Computed values

monoclinic I2MgO6 (P21, No. 4), electrons in the conduction band | r2SCAN + SOC | Seebeck coefficient (1e+18 cm⁻³ doping, 900 K): -752 μV/K | Seebeck coefficient (1e+19 cm⁻³ doping, 900 K): -553 μV/K | Seebeck coefficient (1e+20 cm⁻³ doping, 900 K): -356 μV/K | Seebeck coefficient (1e+21 cm⁻³ doping, 900 K): -162 μV/K
Zn4B6O12S (I-43m), at 600 K | r2SCAN | median speed of heat-carrying phonons: 4.2 km s⁻¹
cubic ZnGa2O4(100)/chalcopyrite CuAlTe2(001) stack | r2SCAN+rVV10 | shortest interfacial contact distance: 1.77 Å | dipole potential step across the interface: -0.170 eV
orthorhombic Co-Pd-Cu compound CoPd5Cu6 (Immm, No. 71) | r2SCAN | average Bader volume of Co: 11.6 Å^3 | average Bader volume of Pd: 15.6 Å^3 | average Bader volume of Cu: 11.0 Å^3